First-principles data

r²SCAN run on BiIn3Zr12 [Pmmm, no. 47] finished: zz component of the Bi electric-field-gradient tensor in its principal axis system = 2.32 ×10²¹ V/m², electric field gradient asymmetry η at the bismuth nucleus = 0.59, magnitude of e²qQ/h at the Bi site = 23.7 MHz, position of the highest-frequency peak in the bismuth NQR spectrum = 3.83 MHz
r²SCAN run on Zn3ZrSc5 [P63/mcm, no. 193] finished: zz component of the Zr electric-field-gradient tensor in its principal axis system = -5.15 ×10²¹ V/m², electric field gradient asymmetry η at the zirconium nucleus = 0.06, magnitude of e²qQ/h at the Zr site = 21.9 MHz, position of the highest-frequency peak in the zirconium NQR spectrum = 6.57 MHz, zz component of the Zn electric-field-gradient tensor in its principal axis system = -0.53 ×10²¹ V/m², electric field gradient asymmetry η at the zinc nucleus = 0.22
r²SCAN run on ZrVB2 [Amm2] finished: zz component of the Zr electric-field-gradient tensor in its principal axis system = 1.70 ×10²¹ V/m², electric field gradient asymmetry η at the zirconium nucleus = 0.89, magnitude of e²qQ/h at the Zr site = 7.22 MHz, position of the highest-frequency peak in the zirconium NQR spectrum = 1.94 MHz, zz component of the V electric-field-gradient tensor in its principal axis system = -1.00 ×10²¹ V/m², electric field gradient asymmetry η at the vanadium nucleus = 0.54
r²SCAN run on BaZnGa2Si [Imm2] finished: zz component of the Ba electric-field-gradient tensor in its principal axis system = 5.15 ×10²¹ V/m², electric field gradient asymmetry η at the barium nucleus = 0.21, magnitude of e²qQ/h at the Ba site = 29.4 MHz, position of the highest-frequency peak in the barium NQR spectrum = 14.8 MHz, zz component of the Zn electric-field-gradient tensor in its principal axis system = -2.93 ×10²¹ V/m², electric field gradient asymmetry η at the zinc nucleus = 0.12